First-principles data

## Cu2CaS2 in I4_1/amd
r2SCAN shifted to the HSE06 gap results
refractive index at long wavelengths: 2.43
electronic permittivity: 5.89
refractive index at 589 nm: 2.61
birefringence at long wavelengths: 0.010
birefringence at 589 nm: 0.054
Abbe number: 8.5